Computed values

ordered CuIn<sub>0.5</sub>Ga<sub>0.5</sub> in P4/mmm by LDA → mean density of states in a window of roughly ±0.2 eV centred on E<sub>F</sub> 0.340 states/eV per atom
MoAl in Cm, on the lattice of VAl by LDA → mean density of states in a window of roughly ±0.2 eV centred on E<sub>F</sub> 0.687 states/eV per atom
ordered CuSn<sub>0.5</sub>Ge<sub>0.5</sub>S<sub>3</sub> in R3 by MGGAC → mean density of states in a window of roughly ±0.2 eV centred on E<sub>F</sub> 0.629 states/eV per atom
Nb<sub>5</sub>Pb in Cmmm, +1% isotropic strain within the (010) plane by PBEsol → mean density of states in a window of roughly ±0.2 eV centred on E<sub>F</sub> 0.847 states/eV per atom, strain energy per atom 2.769 meV/atom, average in-plane stress (σ<sub>xx</sub> + σ<sub>yy</sub>)/2 (tensile > 0) 2.281 GPa
LaPtSi in I41md, -1% biaxial strain in the (001) plane by HSE06 → mean density of states in a window of roughly ±0.2 eV centred on E<sub>F</sub> 0.461 states/eV per atom, strain energy per atom 2.101 meV/atom, average in-plane stress (σ<sub>xx</sub> + σ<sub>yy</sub>)/2 (tensile > 0) -1.602 GPa
Co<sub>3</sub>Se<sub>2</sub> in Cmcm by PBEsol → mean density of states in a window of roughly ±0.2 eV centred on E<sub>F</sub> 0.870 states/eV per atom, spin polarization around the Fermi energy 1.19 %, largest atomic spin magnetic moment 0.324 μB
ordered AgTe<sub>0.5</sub>S<sub>0.5</sub> in Cmc2<sub>1</sub> by r2SCAN → mean density of states in a window of roughly ±0.2 eV centred on E<sub>F</sub> 0.119 states/eV per atom
B11 TiAg in P4/nmm, [100]–[001] shear strain: +3.6% by r2SCAN → mean density of states in a window of roughly ±0.2 eV centred on E<sub>F</sub> 0.410 states/eV per atom, average electron speed at the Fermi level 4.299 10⁵ m/s, strain energy per atom 4.296 meV/atom, shear stress τ 2.219 GPa
Ba2Ir2RhAuB4 in C222 by PBEsol → mean density of states in a window of roughly ±0.2 eV centred on E<sub>F</sub> 0.349 states/eV per atom, Hill-averaged shear modulus G<sub>H</sub> 61.87 GPa, Young's modulus (Voigt–Reuss–Hill average) 154.3 GPa, Poisson's ratio (Hill) 0.247, longitudinal wave speed c<sub>L</sub> in a polycrystal 4.368 km/s, S-wave velocity of the polycrystalline material 2.531 km/s
V<sub>2</sub>RhC in R-3m by PBEsol → mean density of states in a window of roughly ±0.2 eV centred on E<sub>F</sub> 0.775 states/eV per atom, average electron speed at the Fermi level 3.406 10⁵ m/s, Hill-averaged shear modulus G<sub>H</sub> 121.8 GPa, Young's modulus (Voigt–Reuss–Hill average) 316.4 GPa, single-crystal elastic constant C11 473.4 GPa, single-crystal elastic constant C12 149.7 GPa
RuCuP in F-43m, cell parameters taken from RuPtP by HSE06 → mean density of states in a window of roughly ±0.2 eV centred on E<sub>F</sub> 0.415 states/eV per atom, average electron speed at the Fermi level 7.490 10⁵ m/s
Zr<sub>2</sub>CuGe in P4/mmm by r2SCAN → mean density of states in a window of roughly ±0.2 eV centred on E<sub>F</sub> 0.713 states/eV per atom, average electron speed at the Fermi level 3.210 10⁵ m/s
Hf3Zr3FeBi2 in P-62m by AM05 → mean density of states in a window of roughly ±0.2 eV centred on E<sub>F</sub> 0.963 states/eV per atom
V<sub>4</sub>Cr in R-3m by r2SCAN+rVV10 → mean density of states in a window of roughly ±0.2 eV centred on E<sub>F</sub> 1.302 states/eV per atom
LaCuSi in P6<sub>3</sub>/mmc by LDA+U+SOC → mean density of states in a window of roughly ±0.2 eV centred on E<sub>F</sub> 0.519 states/eV per atom
Zr3Ir2Cu in Cmmm, -3% uniaxial strain along [001] by MGGAC → mean density of states in a window of roughly ±0.2 eV centred on E<sub>F</sub> 0.642 states/eV per atom
NpIr2Si2 in P4/nmm by MS-PBEl (remark: not the ground state) → mean density of states in a window of roughly ±0.2 eV centred on E<sub>F</sub> 1.010 states/eV per atom, spin polarization around the Fermi energy 54.67 %, largest atomic spin magnetic moment 3.424 μB
ZrRh<sub>2</sub>Ni in P4/mmm by r2SCAN → mean density of states in a window of roughly ±0.2 eV centred on E<sub>F</sub> 1.018 states/eV per atom, average electron speed at the Fermi level 3.227 10⁵ m/s
HfAu<sub>2</sub> in I4/mmm by TPSS → mean density of states in a window of roughly ±0.2 eV centred on E<sub>F</sub> 0.506 states/eV per atom, average electron speed at the Fermi level 2.919 10⁵ m/s
TaW<sub>2</sub>BC in Pmc2<sub>1</sub> by PBEsol → mean density of states in a window of roughly ±0.2 eV centred on E<sub>F</sub> 0.482 states/eV per atom, Hill-averaged shear modulus G<sub>H</sub> 119.5 GPa, Young's modulus (Voigt–Reuss–Hill average) 319.2 GPa, Poisson's ratio (Hill) 0.336, longitudinal wave speed c<sub>L</sub> in a polycrystal 5.428 km/s, S-wave velocity of the polycrystalline material 2.698 km/s
Mg<sub>3</sub>Au<sub>2</sub>Ag<sub>2</sub> (10-11) in R-3m, d<sub>slab</sub> = 11.7 Å by PBEsol → mean density of states in a window of roughly ±0.2 eV centred on E<sub>F</sub> 0.355 states/eV per atom
BaZn<sub>2</sub>Si in P6<sub>3</sub>/mmc, cell parameters taken from BaLi<sub>2</sub>Si by LDA → mean density of states in a window of roughly ±0.2 eV centred on E<sub>F</sub> 0.425 states/eV per atom
Ir<sub>7</sub>Rh<sub>3</sub> (010) in C2/m, d<sub>slab</sub> = 5.7 Å by r2SCAN → mean density of states in a window of roughly ±0.2 eV centred on E<sub>F</sub> 1.315 states/eV per atom
ordered PbHg<sub>0.5</sub>Zn<sub>0.5</sub>Se<sub>2</sub> in Pmmm by revTPSS → mean density of states in a window of roughly ±0.2 eV centred on E<sub>F</sub> 0.305 states/eV per atom
BaLaAu<sub>2</sub>Sn<sub>2</sub> in P-3m1 by HSE06 → mean density of states in a window of roughly ±0.2 eV centred on E<sub>F</sub> 0.507 states/eV per atom
NiCu<sub>3</sub>Al in I4mm, under 5 GPa by r2SCAN → mean density of states in a window of roughly ±0.2 eV centred on E<sub>F</sub> 0.408 states/eV per atom
InAlBSb<sub>3</sub> (010) in Imm2, d<sub>slab</sub> = 6.2 Å by v2-sregTM → mean density of states in a window of roughly ±0.2 eV centred on E<sub>F</sub> 0.205 states/eV per atom
Co<sub>4</sub>PtNi in P6/mmm by r2SCAN → mean density of states in a window of roughly ±0.2 eV centred on E<sub>F</sub> 0.717 states/eV per atom, spin polarization around the Fermi energy -63.39 %, largest atomic spin magnetic moment 2.103 μB
LaAu2Ag2 in I4/mmm by PBEsol+SOC → mean density of states in a window of roughly ±0.2 eV centred on E<sub>F</sub> 0.439 states/eV per atom
ordered In<sub>0.5</sub>Ga<sub>0.5</sub>Bi in Pmm2 by PBEsol → mean density of states in a window of roughly ±0.2 eV centred on E<sub>F</sub> 0.471 states/eV per atom, average electron speed at the Fermi level 9.309 10⁵ m/s
Zr8N2O3 in C2/m, (110) surface, 11.0 Å film by r2SCAN → mean density of states in a window of roughly ±0.2 eV centred on E<sub>F</sub> 0.632 states/eV per atom
Sc4RhCu2Pb in R-3m by r2SCAN → mean density of states in a window of roughly ±0.2 eV centred on E<sub>F</sub> 0.643 states/eV per atom